When CsAsH2 (Pmmn) is calculated with r2SCAN+rVV10, the energy separation between the two highest valence bands is 0.17 eV.

When intermetallic SrPtZn(2 1 0) (No. 62) is calculated with r2SCAN meta-GGA, the work function is 2.84 eV.

When Rb2TlAlSb2 (rubidium thallium aluminum antimonide) (No. 72) is calculated with r2SCAN+rVV10, the Al-site Vzz is -0.37 ×10²¹ V/m², the asymmetry parameter of the electric field gradient at Al is 0.36, the magnitude of e²qQ/h at the Al site is 1.33 MHz, the max. NQR freq. (Al) is 0.389 MHz, the Sb-site Vzz is 8.17 ×10²¹ V/m² and the asymmetry parameter of the electric field gradient at Sb is 0.42.

We ran optB88-vdW on delafossite ScCuO2 (No. 166) (+1.5% (11-20) biaxial strain) and found that its wavenumber of the lowest-lying optical phonon at the Brillouin zone centre (negative if imaginary) is 131.4 1/cm.

When intermetallic SrIrZnSn (No. 160) is calculated with r2SCAN meta-GGA, the lightness (L*) is 79, the a* coordinate in CIELAB color space is 3, the b* (CIELAB color) is 2 and the C* value in CIELAB color space is 4.

We ran r2SCAN+rVV10 on ScBi3As4 (scandium bismuth arsenide) (No. 156) and found that its density ρ is 7.78 g/cm3, its energy above the lowest-energy combination of other phases is 50 meV/atom, its cohesive energy per atom is 3.40 eV per atom and its electronic DOS g(EF) is 0.15 per eV per atom.

We ran r2SCAN+U on Sm4Mo4O11 (samarium molybdenum oxide) (No. 55) (remark: 4f levels left out) and found that its E_hull is 154 meV/atom, its density ρ is 7.55 g/cm3 and its net magnetisation without the 4f contribution is 0.00 μB per formula unit.

When Ga3Al2P3Sb2(1 0 0) (No. 44) (film thickness 4.0 Å) is calculated with HSE06 hybrid DFT, the calculated E_gap is 2.29 eV.

We ran r2SCAN meta-GGA on MgCuP (magnesium copper phosphide) (No. 129) and found that its CBM effective mass is 0.47 m_0.

We ran DFT (PBEsol) on Cs2PtF4Cl2(1 0 0) (No. 139) (film thickness 3.5 Å) and found that its surface electron affinity (EA) is 4.17 eV.

We ran r2SCAN+rVV10 on amorphous Si oxynitride with 37% N (remark: a learned potential made the glass) and found that its minimum thermal conductivity at 300 K (Cahill-Pohl model) is 1.3 W/(m K), its κ_min (Cahill-Pohl, high-T limit) is 1.7 W/(m K), its longitudinal wave velocity is 7.67 km/s and its transverse sound speed cT is 4.50 km/s.

When RbNaIn2Br8 (rubidium sodium indium bromide) (No. 119) is calculated with r2SCAN+rVV10 shifted to the HSE06 gap, the optical absorption edge at 1 μm⁻¹ (direct transitions only) is 4.10 eV, the calculated optical absorption onset relative to Eg is 0.03 eV, the optical absorption edge at 10 μm⁻¹ (direct transitions only) is 4.64 eV, the absorption coefficient at 589 nm from direct transitions is 0.00 per μm and the ideal solar cell efficiency for a 0.5 μm thick absorber with direct absorption only is 0.0 %.

We ran r2SCAN+rVV10 on a-Si28.8Al5.5O65.8 (remark: a learned potential made the glass) and found that its minimum thermal conductivity at 300 K (Cahill-Pohl model) is 1.0 W/(m K), its κ_min (Cahill-Pohl, high-T limit) is 1.2 W/(m K), its longitudinal wave velocity is 5.86 km/s and its transverse sound speed cT is 3.50 km/s.

We ran DFT (PBEsol) on Hf2PtGe (hafnium platinum germanide) (No. 11) and found that its DOS within ~0.2 eV of EF is 0.642 states/eV per atom.

When p-type transport in Sr6N2Te3 (No. 139) is calculated with r2SCAN with spin–orbit coupling (remark: The undoped crystal's own electrons and holes change the coefficient by 10 μV/K or more up to 10¹⁸ per cm³ at 900 K, and the second set's often at heavier doping and lower temperature too. Those values hang on the gap, and on giving electrons and holes the same relaxation time. r2SCAN usually makes a gap too narrow. HSE06 gives these bands a gap of 1.59 eV), the Seebeck coefficient (1e+18 cm⁻³ doping, 300 K) is 626 uV/K, the Seebeck coefficient (1e+19 cm⁻³ doping, 300 K) is 429 uV/K, the Seebeck coefficient (1e+20 cm⁻³ doping, 300 K) is 240 uV/K and the Seebeck coefficient (1e+21 cm⁻³ doping, 300 K) is 82 uV/K.

When KMn3AlO8 (potassium manganese aluminum oxide) (No. 8) is calculated with r2SCAN+U, the E_hull is 0.0 meV/atom and the density ρ is 4.42 g/cm3.

When electron transport in GaAlSb2 (gallium aluminum antimonide) (No. 122) is calculated with HSE06 with spin–orbit coupling, the Seebeck coefficient (1e+18 cm⁻³ doping, 600 K) is -586 uV/K, the Seebeck coefficient (1e+19 cm⁻³ doping, 600 K) is -390 uV/K, the Seebeck coefficient (1e+20 cm⁻³ doping, 600 K) is -213 uV/K and the Seebeck coefficient (1e+21 cm⁻³ doping, 600 K) is -87 uV/K.

We ran r2SCAN+rVV10 on LuNbO4(010) (C2/c) covered by Y2C(10-14) (R-3m) (remark: this method failed a lab check: work of separation) and found that its ideal work of separation is 1.48 J m-2.

We ran r2SCAN meta-GGA on intermetallic CaRhSn2 (No. 63) and found that its unscreened plasma frequency is 4.2 eV, its Fermi-surface rms of the electron group velocity is 0.65 ×10⁶ m/s, its density of states at the Fermi level for both spins is 0.35 per eV per atom, its EPC constant λ is 0.29, its λtr is 0.30 and its λtr-weighted median phonon energy is 13 meV.

When cubic TlI is calculated with HSEsol, the cell parameter a is 4.155 Å. As measured, it has a = 4.2 Å (CsCl type, 298 K).

When TbZnSbO (No. 129) is calculated with r2SCAN meta-GGA, the enthalpy of formation is -1.89 eV per atom.

When a vacant Se site (VSe) in Bi2O2Se (No. 15) is calculated with DD-RSH-CAM (remark: further charges may be stable; From another starting structure this defect rearranged the whole cell, so a lower form exists, its energies are upper limits, and its levels may be wrong), the E(+2/+1) - E_VBM is 1.65 eV, the E_CBM - E(+2/+1) is 0.00 eV, the E(+1/0) - E_VBM is 1.65 eV and the E_CBM - E(+1/0) is 0.00 eV.

When SrAg2Si2 (strontium silver silicide) (No. 139) is calculated with r2SCAN with spin–orbit coupling (remark: The undoped crystal's own electrons and holes change the coefficient by 10 μV/K or more up to 10²⁰ per cm³ at 300 K, up to 10²¹ at 600 K and up to 10²¹ at 900 K, and the second set's often at heavier doping and lower temperature too. Those values hang on the overlap, and on giving electrons and holes the same relaxation time. r2SCAN can close a real gap), the Seebeck coefficient S of the undoped material at 300 K is 0 uV/K, the Seebeck coefficient S of the undoped material at 600 K is 0 uV/K and the Seebeck coefficient S of the undoped material at 900 K is 1 uV/K.

When Hf3Co2Zn3 (P-62m) is calculated with r2SCAN meta-GGA, the reflectivity (450 nm) is 52 %, the reflectivity (550 nm) is 52 %, the reflectivity (633 nm) is 54 % and the reflectivity (650 nm) is 55 %.

We ran HSE06 hybrid DFT on Ba2ZnSbP(1 0 -1) (No. 11) (terminated by Sb over Ba, from the bulk band edges) and found that its surface ionisation energy is 3.31 eV.

When a (0 0 1) slab of KTl2LaS3 (potassium thallium lanthanum sulfide) (No. 11) is calculated with r2SCAN+rVV10, the surface ionisation energy is 4.98 eV.

We ran r2SCAN with spin–orbit coupling on La4Se7S (No. 1) (remark: The undoped crystal's own electrons and holes change the coefficient by 10 μV/K or more up to 10¹⁹ per cm³ at 600 K and up to 10¹⁹ at 900 K, and the second set's often at heavier doping and lower temperature too. Those values hang on the gap, and on giving electrons and holes the same relaxation time. r2SCAN usually makes a gap too narrow) and found that its undoped electrical conductivity over relaxation time along the best-conducting direction at 300 K is 0.0063 ×10¹⁸ per Ω m s, its undoped electrical conductivity over relaxation time along the best-conducting direction at 600 K is 0.48 ×10¹⁸ per Ω m s, its undoped electrical conductivity over relaxation time along the best-conducting direction at 900 K is 2.5 ×10¹⁸ per Ω m s, its undoped conductivity-to-relaxation-time ratio in the second most conductive principal direction at 300 K is 0.0029 ×10¹⁸ per Ω m s, its undoped conductivity-to-relaxation-time ratio in the second most conductive principal direction at 600 K is 0.28 ×10¹⁸ per Ω m s and its undoped conductivity-to-relaxation-time ratio in the second most conductive principal direction at 900 K is 1.5 ×10¹⁸ per Ω m s.

When K2CeCdO4 (potassium cerium cadmium oxide) (No. 10) is calculated with r2SCAN shifted to the HSE06 gap, the principal index of refraction at λ = 589 nm with vibration direction 36° from c is 1.85, the index of refraction for b-polarized light (589 nm) is 1.98 and the refractive index at 589 nm in a direction 18° from the a axis is 2.02.

When intermetallic NbV4In (No. 216) is calculated with r2SCAN meta-GGA, the Nb-site Vzz is -0.13 ×10²¹ V/m², the asymmetry parameter of the electric field gradient at Nb is 0.00, the magnitude of e²qQ/h at the Nb site is 1.01 MHz, the max. NQR freq. (Nb) is 0.168 MHz, the V-site Vzz is -2.77 ×10²¹ V/m² and the asymmetry parameter of the electric field gradient at V is 0.02.

When a neutral vacant Bi site (VBi) in In2PBi (No. 122) (pure-element reservoirs, 32-atom supercell) is calculated with DFT-LDA (remark: doubtful: it includes the strain energy of another functional's geometry), the formation enthalpy is 2.45 eV.

When Tl2HgUI6 (thallium mercury uranium iodide) (No. 1) is calculated with r2SCAN+U, the electron effective mass for density of states calculations is 12 m_0, the 300 K effective density of conduction-band states NC is 1.1e+21 per cm³, the E(next same-spin CB) − E(lowest CB) is 0.27 eV, the E_CBM(opposite spin) − E_CBM is 1.11 eV, the hole effective mass is 4.4 m_0 and the hole DOS effective mass is 4.4 m_0.

We ran rev-vdW-DF2 on Ga2SeS (No. 164) and found that its cell volume per atom is 23.5 Å3/atom.